DFT results

LuHI2 (space group R3m) (temperature: 300, doping: 19) was studied in scattering in proportion to the density of states in r2SCAN with spin-orbit coupling, where its S (ne = 10¹⁹ cm⁻³, T = 300 K, τ⁻¹ ∝ DOS) equals -416 μV/K and its p-type Seebeck coefficient S (10¹⁹ cm⁻³, 300 K, DOS-proportional scattering) equals 305 μV/K.